Simulation summary

Crystal; Symmetry; Functional; Result
Al₃InSb₂As₂; Pmm2; SCAN; "conventional cell volume 216.7 Å³; number of formula units Z 1; volume per atom 27.09 Å³"
Zr2N; P42/mnm; PET-OMat-S (machine-learned potential); volume of the conventional unit cell (Z = 2) 96.99 Å³
Zr₂TiCu; P4/mmm; r2SCAN meta-GGA; "cell volume 74.97 Å³; number of formula units Z 1"
calcium ferrite-type CaAl2O4; Pnma; PET-OMat-S (machine-learned potential); "cell volume 271.9 Å³; number of atoms in the cell 28"